Computed values

compound  symmetry  system  theory  remark  CBM effective mass [m₀]
WTeO<sub>6</sub>  P-3  -  LDA  -  0.52
CaUNbO<sub>6</sub> (calcium uranium niobium oxide)  P-31c  -  r²SCAN+U  -  7.70
CaVO(AsO<sub>4</sub>)  P2<sub>1</sub>  -  r²SCAN  -  1.70
Fr<sub>2</sub>KYAt<sub>6</sub>  Fm-3m  -  r²SCAN+rVV10  -  1.10
C<sub>20</sub>H<sub>8</sub>S<sub>2</sub>  P2<sub>1</sub>/c  at 2 GPa  r²SCAN+D3(BJ)  -  6.48
CsSnSbF<sub>6</sub>  P3  -  r²SCAN  -  1.20
Zn<sub>3</sub>(BO<sub>3</sub>)<sub>2</sub>  C2/c  -  r²SCAN  -  0.45
TlCrF<sub>4</sub> (thallium chromium fluoride)  C2/c  -  r²SCAN+U  -  1.70
In<sub>2</sub>Al<sub>3</sub>As<sub>3</sub>P<sub>2</sub>  R3m  -  r²SCAN  doubtful  0.35
BaSrRhH<sub>5</sub> (barium strontium rhodium hydride)  Imm2  ε_[100] = +1.2%, uniaxial  PBEsol  -  0.68
K<sub>3</sub>CaMg<sub>2</sub>F<sub>9</sub> (potassium calcium magnesium fluoride)  P-3m1  -  r²SCAN  -  0.54
Mg6TiO8  Fm-3m  +2% uniaxial strain along [001]  HSE06  doubtful  2.85
Na<sub>6</sub>NiO<sub>4</sub> (sodium nickel oxide)  Cc  -  r²SCAN+U  -  0.36
Cu2CoSiS4  I-42m  -  r²SCAN  -  3.20
GaAl<sub>2</sub>P<sub>3</sub> (gallium aluminum phosphide)  Cc  ε_[100] = +1%, uniaxial  HSE06  -  0.33
C<sub>2</sub>H<sub>5</sub>N<sub>4</sub>O<sub>3</sub>PZn  P2<sub>1</sub>/c  -  r²SCAN+rVV10  -  9.70
HfMo<sub>2</sub>O<sub>8</sub> (hafnium molybdenum oxide)  P-3m1  isolated sheet, 2-layer  HSE06  -  0.65
Mg2In3TiS8  R-3m  -  r²SCAN  -  0.94
BaTe3  P-421m  -  HSE06 with spin-orbit coupling where it matters, over all directions  -  0.64
Pb<sub>2</sub>MgSnCl<sub>8</sub> (lead magnesium tin chloride)  P2/m  -  r²SCAN+rVV10  -  0.91
KCdSbBr<sub>6</sub>  P312  -  r²SCAN+rVV10  -  1.00
CsLi<sub>2</sub>Cl<sub>3</sub> (cesium lithium chloride)  P-4m2  fixed CsLi<sub>2</sub>Br<sub>3</sub> cell  r²SCAN  -  0.45
C18H16Cl2N4O2Te2  P-1  -  MGGAC  doubtful  2.10
Sr<sub>3</sub>Cr<sub>2</sub>MoO<sub>9</sub> (strontium chromium molybdenum oxide)  P-3m1  -  r²SCAN+U  -  2.70
Ga<sub>2</sub>B<sub>2</sub>P<sub>3</sub>Sb  R3m  biaxial ε<sub>∥</sub> = +1.5%, (0001) plane  LAK  -  0.23
LiNd<sub>6</sub>O<sub>4</sub>(BO<sub>3</sub>)<sub>3</sub>F<sub>2</sub>  C2/c  -  r²SCAN  -  1.70
LuSbO<sub>4</sub>  I4<sub>1</sub>/a  -  r²SCAN  -  0.37
Li<sub>3</sub>VS<sub>3</sub>Se  R3m  -  r²SCAN+SOC  -  2.22
NiMoO4·H2O  C2/c  -  r²SCAN+U  -  3.20
MgBe<sub>2</sub>Br<sub>6</sub> (magnesium beryllium bromide)  C2/c  -  r²SCAN+rVV10  -  0.39
LiHf2N3  P-3m1  -  PBEsol  -  0.59
MgGe<sub>2</sub>O<sub>5</sub>  C2/c  -  r²SCAN  -  0.33